Calculated properties

Task: estimate the DFT (PBEsol) result for NaLiS2 (I-4m2).
Answer: mean electron mass 0.57 m_e

Task: estimate the DFT (PBEsol) result for Be3Cd2Zn2Te7 (R3m, No. 160).
Answer: mean electron mass 0.13 m_e

Q: What does r²SCAN+rVV10 give for C10H16BrN2S4Sb (P-1, No. 2)?
A: The mean electron mass is 2.50 m_e.

Q: What does DFT (PBEsol) give for ordered Ga0.5Al0.25In0.25P0.25As0.75 (Pmm2, No. 25) (2/2 superlattice)?
A: The mean electron mass is 0.05 m_e.

Q: What does r²SCAN+rVV10 give for LaHAt2 (P63/mmc)?
A: The mean electron mass is 1.30 m_e.

Task: estimate the r²SCAN+rVV10 result for Rb2Ac2HfS6 (C2/m, No. 12).
Answer: mean electron mass 0.79 m_e

Q: What does r²SCAN+rVV10 give for C16H12N2O3 (P-1, No. 2)?
A: The mean electron mass is 2.90 m_e.

Q: What does DFT (LDA) give for MgBeSi2As4 (I-4, No. 82) ((001) in-plane biaxial strain of -2%) (remark: doubtful)?
A: The mean electron mass is 0.32 m_e.